Simulation summary

Hf$_2$S$_5$ (space group C2/m) by r2SCAN+rVV10 => ρ$_{calc}$ 5.47 g cm⁻³, energy relative to competing phases 18 meV atom⁻¹, energy of cohesion 5.66 eV/atom